{"compound": "monoclinic Al₂Pd₈S", "space_group": "C2/m, No. 12", "method": "DFT-r2SCAN", "spectral width of the indefinite-permittivity range [eV]": 0.00, "average interband contribution to Im(ε) in the 800–2500 nm range": 34}
{"compound": "monoclinic NbRh₂Zr₆", "space_group": "C2/m, No. 12", "method": "DFT-r2SCAN", "spectral width of the indefinite-permittivity range [eV]": 0.00, "average interband contribution to Im(ε) in the 800–2500 nm range": 56}
{"compound": "monoclinic RhS₂Se₃Y₆", "space_group": "C2/m, No. 12", "method": "DFT-r2SCAN", "spectral width of the indefinite-permittivity range [eV]": 0.00, "average interband contribution to Im(ε) in the 800–2500 nm range": 25}
{"compound": "Ba3Mg2Au4", "space_group": "C2/m", "method": "DFT-r2SCAN", "spectral width of the indefinite-permittivity range [eV]": 0.00, "average interband contribution to Im(ε) in the 800–2500 nm range": 31}
{"compound": "orthorhombic AuGaMgPd", "space_group": "Pmmm, No. 47", "method": "DFT-r2SCAN", "spectral width of the indefinite-permittivity range [eV]": 0.00, "average interband contribution to Im(ε) in the 800–2500 nm range": 16}
{"compound": "tetragonal NiSb₂Sm", "space_group": "P4/nmm, No. 129", "method": "DFT-r2SCAN", "spectral width of the indefinite-permittivity range [eV]": 0.00, "average interband contribution to Im(ε) in the 800–2500 nm range": 38}
{"compound": "orthorhombic Ga₇Ni₂Y₃", "space_group": "Cmmm, No. 65", "method": "DFT-r2SCAN", "spectral width of the indefinite-permittivity range [eV]": 0.00, "average interband contribution to Im(ε) in the 800–2500 nm range": 40}
{"compound": "tetragonal Ru₄SnY₅", "space_group": "P4/mmm, No. 123", "method": "DFT-r2SCAN", "spectral width of the indefinite-permittivity range [eV]": 0.00, "average interband contribution to Im(ε) in the 800–2500 nm range": 29}
{"compound": "monoclinic MgS₄Zr₂", "space_group": "P2/m, No. 10", "method": "DFT-r2SCAN", "spectral width of the indefinite-permittivity range [eV]": 1.19, "average interband contribution to Im(ε) in the 800–2500 nm range": 4.0}
{"compound": "tetragonal Ga₄Ir₃PtSr₂", "space_group": "P4̄m2, No. 115", "method": "DFT-r2SCAN", "spectral width of the indefinite-permittivity range [eV]": 0.00, "average interband contribution to Im(ε) in the 800–2500 nm range": 37}
{"compound": "tetragonal InPd₂SiSr", "space_group": "P4/nmm, No. 129", "method": "DFT-r2SCAN", "spectral width of the indefinite-permittivity range [eV]": 0.00, "average interband contribution to Im(ε) in the 800–2500 nm range": 35}
{"compound": "C16H8Cl3Cu2N4S4Se4", "space_group": "P-1", "method": "r²SCAN+rVV10", "spectral width of the indefinite-permittivity range [eV]": 0.35, "average interband contribution to Im(ε) in the 800–2500 nm range": 1.0}
{"compound": "rhombohedral Ag₂Ca₄GaZn", "space_group": "R3̄m, No. 166", "method": "DFT-r2SCAN", "spectral width of the indefinite-permittivity range [eV]": 0.00, "average interband contribution to Im(ε) in the 800–2500 nm range": 22}
{"compound": "monoclinic Nb₆Ta₂Zr", "space_group": "C2/m, No. 12", "method": "DFT-r2SCAN", "spectral width of the indefinite-permittivity range [eV]": 0.00, "average interband contribution to Im(ε) in the 800–2500 nm range": 44}
{"compound": "orthorhombic Rh₅Ru₃", "space_group": "Pmm2, No. 25", "method": "DFT-r2SCAN", "spectral width of the indefinite-permittivity range [eV]": 0.00, "average interband contribution to Im(ε) in the 800–2500 nm range": 95}
{"compound": "monoclinic AlLa₂Mg₃Ni₂", "space_group": "Cm, No. 8", "method": "DFT-r2SCAN", "spectral width of the indefinite-permittivity range [eV]": 0.00, "average interband contribution to Im(ε) in the 800–2500 nm range": 36}
{"compound": "orthorhombic Ga₃PtY₄", "space_group": "Pmm2, No. 25", "method": "DFT-r2SCAN", "spectral width of the indefinite-permittivity range [eV]": 0.00, "average interband contribution to Im(ε) in the 800–2500 nm range": 34}
{"compound": "CuInSn2", "space_group": "R3m", "method": "DFT-r2SCAN", "spectral width of the indefinite-permittivity range [eV]": 0.00, "average interband contribution to Im(ε) in the 800–2500 nm range": 68}
{"compound": "orthorhombic AgAlMg", "space_group": "Amm2, No. 38", "method": "DFT-r2SCAN", "spectral width of the indefinite-permittivity range [eV]": 0.00, "average interband contribution to Im(ε) in the 800–2500 nm range": 77}
{"compound": "hexagonal Cu₃LaPd₂", "space_group": "P6/mmm, No. 191", "method": "DFT-r2SCAN", "spectral width of the indefinite-permittivity range [eV]": 0.00, "average interband contribution to Im(ε) in the 800–2500 nm range": 57}
{"compound": "Sc2ZrGa", "space_group": "P4/mmm", "method": "DFT-r2SCAN", "spectral width of the indefinite-permittivity range [eV]": 0.00, "average interband contribution to Im(ε) in the 800–2500 nm range": 33}
{"compound": "hexagonal Pt₂Y₃Zn₃", "space_group": "P6̄2m, No. 189", "method": "DFT-r2SCAN", "spectral width of the indefinite-permittivity range [eV]": 0.00, "average interband contribution to Im(ε) in the 800–2500 nm range": 49}
{"compound": "ScIr2SiB", "space_group": "I4mm", "method": "DFT-r2SCAN", "spectral width of the indefinite-permittivity range [eV]": 0.15, "average interband contribution to Im(ε) in the 800–2500 nm range": 21}
{"compound": "trigonal Mg₂RhZn₆", "space_group": "P3̄m1, No. 164", "method": "DFT-r2SCAN", "spectral width of the indefinite-permittivity range [eV]": 0.00, "average interband contribution to Im(ε) in the 800–2500 nm range": 60}
{"compound": "orthorhombic MgNiSrZn₂", "space_group": "Imm2, No. 44", "method": "DFT-r2SCAN", "spectral width of the indefinite-permittivity range [eV]": 0.00, "average interband contribution to Im(ε) in the 800–2500 nm range": 43}
{"compound": "tetragonal Cu₃RhSb₄Sr₂", "space_group": "P4̄m2, No. 115", "method": "DFT-r2SCAN", "spectral width of the indefinite-permittivity range [eV]": 0.00, "average interband contribution to Im(ε) in the 800–2500 nm range": 34}
{"compound": "rhombohedral RhSc₂Zn₁₆", "space_group": "R3m, No. 160", "method": "DFT-r2SCAN", "spectral width of the indefinite-permittivity range [eV]": 0.00, "average interband contribution to Im(ε) in the 800–2500 nm range": 55}
{"compound": "tetragonal BiGe₃La₂Pt₄", "space_group": "P4̄m2, No. 115", "method": "DFT-r2SCAN", "spectral width of the indefinite-permittivity range [eV]": 0.00, "average interband contribution to Im(ε) in the 800–2500 nm range": 31}
{"compound": "orthorhombic Mg₆Sc₅Y", "space_group": "Immm, No. 71", "method": "DFT-r2SCAN", "spectral width of the indefinite-permittivity range [eV]": 0.00, "average interband contribution to Im(ε) in the 800–2500 nm range": 21}
{"compound": "rhombohedral AsSbSn₂", "space_group": "R3m, No. 160", "method": "r²SCAN+rVV10", "spectral width of the indefinite-permittivity range [eV]": 0.00, "average interband contribution to Im(ε) in the 800–2500 nm range": 63}
{"compound": "TiMo3", "space_group": "Immm", "method": "DFT-r2SCAN", "spectral width of the indefinite-permittivity range [eV]": 0.00, "average interband contribution to Im(ε) in the 800–2500 nm range": 55}
{"compound": "orthorhombic LaN₄Nb₂Ni", "space_group": "Cmcm, No. 63", "method": "DFT-r2SCAN", "spectral width of the indefinite-permittivity range [eV]": 0.35, "average interband contribution to Im(ε) in the 800–2500 nm range": 11}